Calculated properties

Sc-Pd-Au compound Sc6PdAu5 [Cmmm] by r²SCAN => imaginary part of the interband dielectric function at 0.5 eV 67, imaginary part of the interband dielectric function at 0.75 eV 25, imaginary part of the interband dielectric function at 1 eV 11, imaginary part of the interband dielectric function at 1.25 eV 5.9, imaginary part of the interband dielectric function at 1.5 eV 5.6, imaginary part of the interband dielectric function at 2 eV 4.8
Rb2H2Te [C2/c] by r²SCAN+rVV10 (remark: has imaginary modes) => phonon cut-off frequency ν_max 4256 cm^-1
Cs2KAl3Bi3H3 [R3] by r²SCAN+D3(BJ) => electron effective mass m* 0.08 m_0
ordered Ba0.5Sr0.5MgF4 [I-4] by r²SCAN => incompressibility 60 GPa